Simulation summary

compound & symmetry & system & functional & adsorption energy of Cl by RPBE [eV] \\
\hline
Ti4GaGe3Sb3Te & P-4m2 & (001) surface & RPBE & 0.44 \\